Simulation summary

r²SCAN predicts that AsCoRh [F-43m, #216] has a density of electronic states at εF of 0.40 per eV per atom. r2SCAN with spin–orbit coupling predicts that H4K2Mn3O12P4 [R-3m, #166] has a MAE per unit volume of -0.14 MJ/m³ and a magnetic anisotropy energy (MAE) of -0.088 meV per magnetic atom.